Formula; Space group; System; Method; Calculated band gap E_g [eV]; observed
tin hexaselenohypodiphosphate; P2_1/c, #14; at the r2SCAN+rVV10 geometry; CAM-B3LYP; 4.22; band gap 1.73 eV (single crystal)